DFT results

Calculations on Co$_2$LaSn$_2$ (C2/m) with r²SCAN yield an enthalpy of formation of -0.30 eV/atom. Calculations on B$_{14}$BeLi (Imma) with r²SCAN yield an enthalpy of formation of -0.12 eV/atom. With HSE06, we obtain for ordered Mg$_{0.2}$Cd$_{0.8}$O (I4/mmm) an enthalpy of formation of -1.33 eV/atom. Calculations on RhAs4 (P21/m) with r2SCAN+rVV10 yield an enthalpy of formation of -0.33 eV/atom. Calculations on CdHf$_3$O$_8$Rb$_2$ (R3m) with r²SCAN yield an enthalpy of formation of -2.92 eV/atom. With rev-vdW-DF2, we obtain for WZrMo2S8 (P-6m2) an enthalpy of formation of -1.10 eV/atom. Calculations on CrFeS$_3$Tl (P2$_1$/m) with r²SCAN yield an enthalpy of formation of -0.74 eV/atom. Calculations on V5W3 (Cmmm) with PET-MAD-S 1.6 (machine-learned potential) yield an enthalpy of formation of -0.11 eV/atom. Calculations on ordered Hf$_{0.25}$Zr$_{0.75}$P (Pm$\bar{3}$m) with r²SCAN yield an enthalpy of formation of -1.47 eV/atom. With PBEsol, we obtain for AsB$_4$PSb$_2$ (Pmm2) an enthalpy of formation of 0.17 eV/atom. Calculations on tetragonal NaGaTe2 (I-42d, #122) with PBEsol yield an enthalpy of formation of -0.54 eV/atom. Calculations on CsCuS$_3$Zr (Cmcm) with optB86b-vdW yield an enthalpy of formation of -1.39 eV/atom.